First-principles data

## Cu1 Mg5 (#189)
vdW-DF3-opt1 results
unit cell volume: 116.1 Å³
number of formula units Z: 1
volume per atom: 19.35 Å³

## Li4H16As3PC4O12 (P1)
r2SCAN+D3(BJ) results
volume of the conventional unit cell: 407.3 Å³
number of atoms in the cell: 40

## Ca2 Cu1 Fe1 N2 (#132)
r2SCAN results
unit cell volume: 184.9 Å³
number of atoms in the cell: 12
volume per atom: 15.41 Å³

## Ni3 Rb2 S4 (#69)
PBEsol results
cell volume (Z = 4): 778.9 Å³
volume per atom: 21.64 Å³

## PtCuAl (F-43m)
rSCAN results
unit cell volume: 186.8 Å³
number of atoms in the cell: 12
volume per atom: 15.57 Å³

## Fe2 Ni1 O6 Ti1 (#146)
r2SCAN results
volume of the unit cell (hexagonal axes, 30 atoms): 300.6 Å³

## NaRbSe (P4/nmm)
PBEsol results
unit-cell volume (Z = 2): 199.0 Å³
volume per atom: 33.17 Å³

## Al3 Ga1 In2 N10 Sc4 (#8)
SevenNet-l3i5 (machine-learned potential) results
unit cell volume: 430.3 Å³
number of formula units Z: 2

## Ir2Pt (P-3m1)
PBEsol results
volume of the conventional unit cell: 43.15 Å³
number of formula units Z: 1

## A15 Mo3Al (#223)
TM results
cell volume V: 120.7 Å³
number of formula units Z: 2

## F5 Ni2 (#15)
r2SCAN+U results
unit cell volume: 312.5 Å³
number of formula units Z: 4
volume per atom: 11.16 Å³

## ordered MgSe0.8S0.2 (#71)
r2SCAN results
unit-cell volume (20 atoms): 398.0 Å³

## In3 N5 Y2 (#160)
r2SCAN results
unit cell volume (hexagonal axes): 502.5 Å³
number of atoms in the cell: 30

## Co1 V2 (#225)
PBE results
unit cell volume (12 atoms): 171.9 Å³
volume per atom: 14.32 Å³

## H8 I1 N4 P1 (#125)
r2SCAN+rVV10 results
conventional cell volume (Z = 2): 335.2 Å³

## Zr3Hf3N8 (Imm2)
PBE results
unit cell volume (28 atoms): 379.9 Å³

## Sr9Sb2Se6 (P-31m)
r2SCAN+rVV10 results
volume of the conventional unit cell: 588.4 Å³
number of atoms in the cell: 17

## C6H3Cl3 (#15)
r2SCAN+D3(BJ) results
unit-cell volume: 693.7 Å³
number of atoms in the cell: 48
volume per atom: 14.45 Å³

## thorium tetraboride (#127)
r2SCAN+rVV10 results
unit-cell volume: 216.2 Å³
number of formula units Z: 4

## aluminium nitride (#216)
r2SCAN results
cell volume V (8 atoms): 83.32 Å³

## Mn1 Se2 Zn1 (#166)
HSE06 results
remark: not the ground state
volume of the conventional unit cell (hexagonal axes, 12 atoms): 236.6 Å³
volume per atom: 19.72 Å³

## Al2 Mg5 Ti1 (#21)
MACE-MPA-0 (machine-learned potential) results
unit cell volume: 318.5 Å³
number of atoms in the cell: 16

## trigonal elemental selenium (#152)
r2SCAN results
cell volume (3 atoms): 87.07 Å³

## P1 Ru1 Sb1 (#14)
r2SCAN results
cell volume (Z = 4): 224.0 Å³
volume per atom: 18.67 Å³

## Nb1 Ta1 (#11)
optB86b-vdW results
cell volume: 71.37 Å³
number of formula units Z: 2

## vanadium diboride (#166)
PBEsol results
unit cell volume (hexagonal axes, Z = 6): 147.2 Å³
volume per atom: 8.178 Å³

## Li2CuAs (Fm-3m)
PBE results
conventional cell volume (16 atoms): 221.5 Å³
volume per atom: 13.84 Å³

## Ga2 Pb2 Te5 (#164)
LDA results
conventional cell volume (9 atoms): 256.7 Å³
volume per atom: 28.53 Å³

## SrLaZn2Sn2 (P-3m1)
r2SCAN results
unit cell volume: 164.3 Å³
number of atoms in the cell: 6

## Ir1 Sr2 (#225)
HSE12s+SOC results
cell volume (Z = 4): 380.8 Å³
volume per atom: 31.73 Å³

## V2Pd (Fd-3m)
MEAM (force field) results
volume of the conventional unit cell: 334.3 Å³
number of atoms in the cell: 24

## Cl7 Ge2 Li3 (#2)
r2SCAN+rVV10 results
conventional cell volume: 264.4 Å³
number of formula units Z: 1